Computed values

Compound; Symmetry; Case; Functional; Cubic-to-harmonic force ratio in percent at classical thermal displacements; Percent 4-phonon contribution to τ⁻¹ of heat-carrying phonons; Percentage of lattice thermal conductivity from wave-like tunnelling
Cu2ZnSnTe3Se; Cm; at 300 K; r2SCAN+rVV10; 22; 15; 1